First-principles data

According to r2SCAN, the monoclinic Sr2MgTeO6 (20-1) surface (C2/m) (outermost layer half a plane of Mg, subsurface SrO2, from the bulk band edges) has a surface electron affinity of 1.09 eV.

At the r2SCAN level, orthorhombic ZrAsSe (Immm) shows a density of 6.57 g/cm³, a cohesive energy of 4.97 eV/atom and a states at Fermi level of 0.134 per eV per atom.

At the r2SCAN level, cubic InYCu4 intermetallic (F-43m) shows a lowest optical phonon at the zone centre (negative if imaginary) of 117.4 cm⁻¹.

At the r²SCAN+rVV10 shifted to the HSE06 gap level, monoclinic BaInCl3 (barium indium chloride) (P21/m) shows an onset of direct absorption at 1 per μm of 4.11 eV, a computed onset above band gap of 0.06 eV, an onset of direct absorption at 10 per μm of 4.47 eV, a direct absorption at 589 nm of 0.00 per μm and an efficiency of an ideal solar cell 0.5 μm thick by direct absorption of 0.0 %.

According to r²SCAN+rVV10 with HSE06 band edges, iodine replacing tellurium in wurtzite magnesium telluride (P63mc) (remark: further charges may be stable) has a zero phonon line (hole capture at charge -1) of 3.18 eV, a relaxation energy (hole capture at charge -1) of 0.79 eV, a mean phonon energy (hole capture at charge -1) of 23 meV, a lower bound on the Huang Rhys factor (hole capture at charge -1) of 35.0, a classical barrier to nonradiative capture (hole capture at charge -1) of 1.82 eV and an emission peak if radiative (hole capture at charge -1) of 2.39 eV.

At the r²SCAN+rVV10 level, Zr2Br3Cl3 (Pm) shows a field gradient Vzz (Zr) of -13.3 ×10²¹ V/m², a field gradient's asymmetry (Zr) of 0.10, a quadrupole coupling size (Zr) of 56.7 MHz and a highest NQR line (Zr) of 17.0 MHz.

At the r2SCAN level, cubic NaEuRhH6 (sodium europium rhodium hydride) (F-43m) shows a magnetisation of 0.83 T and a spin polarisation at Fermi level of 87 %.

According to RPA@r²SCAN, orthorhombic GaSc2AlN4 (gallium scandium aluminum nitride) (Pmmm) has an energy of formation of -1.32 eV per atom.

According to r2SCAN, tetragonal HfZrGe2Sb2 (P4mm) has a states at the Fermi level per eV per atom of its element (Hf 5d) of 0.48, a states at the Fermi level per eV per atom of its element (Zr 4d) of 0.54, a states at the Fermi level per eV per atom of its element (Ge 4s) of 0.018, a states at the Fermi level per eV per atom of its element (Ge 4p) of 0.15, a states at the Fermi level per eV per atom of its element (Sb 5s) of 0.012 and a states at the Fermi level per eV per atom of its element (Sb 5p) of 0.23.

At the r²SCAN+rVV10 level, Ag2HgSnTe3S (Cm) (at 300 K) shows a frequency below which heat is carried (50%) of 15 cm-1 and a frequency below which heat is carried (90%) of 66 cm-1.

At the MACE-MPA-0 (machine-learned potential) level, MgHgPbSnTe4 (P2/m) shows a bulk modulus of 40 GPa.

At the HSE06 level, an yttrium-site vacancy in orthorhombic yttrium oxytungstate (Y2WO6) (P212121) (site 4a at 0.02 0.1 0.47) shows a transition level above valence band (-2/-3) of 1.90 eV and a transition level below conduction band (-2/-3) of 3.08 eV.

At the r²SCAN+rVV10 level, trigonal PdTeS (P3m1) shows an electrons per atom (filled shells, Pd 4d) of 8.9, a band centre from the Fermi level (filled shells, Pd 4d) of -3.95 eV, an electrons per atom (filled shells, Te 5s) of 1.9, a band centre from the Fermi level (filled shells, Te 5s) of -11.77 eV, an electrons per atom (filled shells, Te 5p) of 3.8 and a band centre from the Fermi level (filled shells, Te 5p) of -3.83 eV.

At the PBEsol level, rhombohedral Sn3Te2Se (R32) shows a lowest optical phonon at the zone centre (negative if imaginary) of -69.87 cm⁻¹.

According to r2SCAN, Co2MnSe4 (Fd-3m) has a bulk over shear modulus of 2.19, a longitudinal sound speed of 4.75 km/s, a transverse sound speed of 2.53 km/s, a mean sound speed of 2.83 km/s, a Debye temperature of 317 K and a minimum lattice thermal conductivity of 0.77 W/(m K).

At the HSE06 level, monoclinic Hg3NpSe2Cl6 (C2/m) shows a computed band gap of 2.75 eV.